In the lab, Se (P3121) shows a cohesive energy of 227.1 kJ/mol (atomisation enthalpy at 298 K). In the lab, Se (amorphous) shows a formation enthalpy of 5 kJ/mol (relative to trigonal Se). Calculations on Se (R-3) with the RPA on formation and cohesion (on r2SCAN's orbitals) yield a cohesive energy by the RPA of 2.36 eV per atom and a formation energy by the RPA of 0.01 eV per atom.
With the RPA on formation and cohesion (on r2SCAN's orbitals), we obtain for pyrochlore In2Mn2O7 a cohesive energy by the RPA of 4.32 eV per atom.
Calculations on IO2RaSb (Cmcm) with the RPA on formation and cohesion (on r2SCAN's orbitals) yield a cohesive energy by the RPA of 4.08 eV per atom and a formation energy by the RPA of -2.041 eV per atom.
With the RPA on formation and cohesion (on r2SCAN's orbitals), we obtain for tI32-BaGe3 a cohesive energy by the RPA of 3.64 eV per atom and a formation energy by the RPA of -0.297 eV per atom.
With the RPA on formation and cohesion (on r2SCAN's orbitals), we obtain for C4Nb3Zr (R-3m) a cohesive energy by the RPA of 7.67 eV per atom.
With the RPA on formation and cohesion (on r2SCAN's orbitals), we obtain for InPd8 (I4/mmm) a cohesive energy by the RPA of 3.70 eV per atom.
With the RPA on formation and cohesion (on r2SCAN's orbitals), we obtain for Ca3AsP2 (P-62m) a cohesive energy by the RPA of 3.56 eV per atom.